When interstitial hydrogen (H_i) in Ca4Bi2O (No. 139) is calculated with r2SCAN+rVV10 with HSE06 band edges, the transition level (1+/1−) above E_v is 0.29 eV and the transition level (1+/1−) below E_c is 1.14 eV.
We ran r2SCAN with HSE06 band edges on a nitrogen substitutional on oxygen (N_O) in ScTiSbO6 (No. 163) (remark: further charges may be stable) and found that its transition level (2+/0) above E_v is 1.75 eV, its transition level (2+/0) below E_c is 2.69 eV, its acceptor level (0/1−) above E_v is 2.26 eV and its acceptor level (0/1−) below E_c is 2.17 eV.
When F vacancy in SrAgSF (P4/nmm) is calculated with r2SCAN with HSE06 band edges (remark: The perfect crystal gains by a distortion that a defect or a carrier set off in another calculation, so it is probably unstable at 0 K, and these numbers are for the undistorted form), the donor level (1+/0) above E_v is 2.30 eV and the donor level (1+/0) below E_c is 0.01 eV.
We ran HSE06 on a nitrogen substitutional on oxygen (N_O) in Te2SeO7 (No. 31) (on the 4b lattice site at 0.16, 0.43, 0.24) and found that its triple donor level (3+/2+) above E_v is 1.01 eV and its triple donor level (3+/2+) below E_c is 3.54 eV.